Simulation summary

According to derived from perturbation theory for the dielectric response (r2SCAN), monoclinic SbAsO4 (P21/m) has an in-plane birefringence Δn of 0.176.
According to derived from perturbation theory for the dielectric response (r2SCAN), orthorhombic AuPO4 (Ibam) has an in-plane birefringence Δn of 0.114.